Crystal & Case & Functional & (3+/2+) defect level below the bottom of the conduction band [eV] & (0/-) defect level above the top of the valence band [eV] & (0/-) defect level below the bottom of the conduction band [eV] \\
\hline
monoclinic HfO2 & N atom occupying an O lattice site, 4e (0.43, 0.17, 0.66) & r2SCAN with HSE06 band edges & 4.76 & 2.10 & 3.59 \\